First-principles data

tetragonal Ca2TaO4 in I4/mmm, No. 139 / DFT-r2SCAN / conventional cell volume (Z = 2): 189.6 Å³ / volume per atom: 13.54 Å³
rhombohedral silver orthotellurate (Ag6TeO6) in R-3, No. 148 / DFT-PBEsol / cell volume V (hexagonal axes, Z = 3): 549.4 Å³ / volume per atom: 14.09 Å³
cubic hafnium monosilicide (HfSi) in Fm-3m, No. 225 / DFT-PBEsol / conventional cell volume (Z = 4): 149.5 Å³ / volume per atom: 18.69 Å³
monoclinic PbZn4Te2Se3 in Cm, No. 8 / rev-vdW-DF2 / cell volume V (20 atoms): 566.9 Å³
HfTi2N3 in R32 / DFT-PBEsol / unit-cell volume (hexagonal axes): 185.9 Å³ / number of formula units Z: 3
orthorhombic Rb5Gd2Sc3O10 in Cmcm, No. 63 / r2SCAN+rVV10 / unit cell volume (Z = 4): 1250 Å³ / volume per atom: 15.63 Å³
rhombohedral InGaS2 in R3m, No. 160 / PET-MAD-S 1.6+D3(BJ) (machine-learned potential) / unit-cell volume (hexagonal axes): 283.9 Å³ / number of formula units Z: 3
monoclinic CrSnO4 in P2_1/c, No. 14 / PBE+U / unit cell volume: 377.3 Å³ / number of formula units Z: 4
La2PdIrMg4 in Amm2 / BEEF-vdW / unit cell volume: 380.9 Å³ / number of atoms in the cell: 16
orthorhombic KErCoS3 in Cmcm, No. 63 / DFT-PBE / unit cell volume: 579.4 Å³ / number of atoms in the cell: 24
ideal beta-cristobalite silica / r2SCAN0 / cell volume V (24 atoms): 399.4 Å³
BaMnSbF in R-3m / DFT-PBE / volume of the conventional unit cell (hexagonal axes): 626.4 Å³ / number of atoms in the cell: 24 / volume per atom: 26.10 Å³
tetragonal CuTl3Sb2Te2 in P-4m2, No. 115 / rev-vdW-DF2 / unit cell volume: 289.3 Å³ / number of formula units Z: 1
Mg4As2Te in P-6m2 / DFT-r2SCAN / cell volume (7 atoms): 207.5 Å³ / volume per atom: 29.64 Å³
CoNiPd2Sn4 in P2/m / DFT-r2SCAN / volume of the conventional unit cell (8 atoms): 148.5 Å³
orthorhombic potassium metaphosphate (KPO3) in Cmc2_1, No. 36 / r2SCAN+rVV10 / conventional cell volume (20 atoms): 313.2 Å³
fluorite-type PtSn2 / r2SCAN-L / unit-cell volume (12 atoms): 279.3 Å³
monoclinic V2CrS6 in C2/m, No. 12 / r2SCAN+D3(BJ) / volume of the unit cell (18 atoms): 324.4 Å³ / volume per atom: 18.02 Å³
orthorhombic tin monoselenide in Pnma, No. 62 / DFT-r2SCAN / conventional cell volume: 226.5 Å³ / number of atoms in the cell: 8
3R-NbSe2 in R3m / vdW-DF2 / unit cell volume (hexagonal axes, 9 atoms): 225.7 Å³ / volume per atom: 25.08 Å³
monoclinic Ag2HgGeTe2Se2 in C2, No. 5 / DFT-HSE06 / unit-cell volume: 470.1 Å³ / number of atoms in the cell: 16
monoclinic RbPb2Cl5 in P2_1/c, No. 14 / r2SCAN0 / unit cell volume: 913.9 Å³ / number of atoms in the cell: 32
trigonal Rb2PtC2 in P-3m1, No. 164 / MS2 / unit-cell volume: 132.2 Å³ / number of atoms in the cell: 5 / volume per atom: 26.44 Å³
PdAg2Br6 in P-31m / DFT-r2SCAN / volume of the conventional unit cell: 231.8 Å³ / number of formula units Z: 1